Calculated properties

h-boron nitride, T/K = 600; r2SCAN+rVV10; median speed (heat carriers along the best direction): 9.8 km/s; median lifetime (heat carriers along the best direction): 2.8 ps